First-principles data

When silicon monoarsenide (SiAs) [R-3m, #166] is calculated with r2SCAN+rVV10 shifted to the HSE06 gap, the refractive index at 589 nm (across c) is 3.66 and the refractive index at 589 nm (along c) is 3.48.

When FrSbF6 [R-3] is calculated with r2SCAN shifted to the HSE06 gap + spin-orbit coupling, the refractive index at 589 nm (across c) is 1.46 and the refractive index at 589 nm (along c) is 1.47.

When Ni5(TeO3)4Cl2 [C2/c, #15] is calculated with r2SCAN+U+rVV10 shifted to the HSE06 gap, the refractive index at 589 nm (at 53° from a) is 2.01, the refractive index at 589 nm (along b) is 2.12 and the refractive index at 589 nm (at 18° from c) is 2.13.

When Ag2GeTeO6 [R3, #146] is calculated with r2SCAN shifted to the HSE06 gap, the refractive index at 589 nm (across c) is 2.09 and the refractive index at 589 nm (along c) is 2.10.

We ran r2SCAN+rVV10 shifted to the HSE06 gap on CsHgScCl6 [P312, #149] and found that its refractive index at 589 nm (across c) is 1.79 and its refractive index at 589 nm (along c) is 1.75.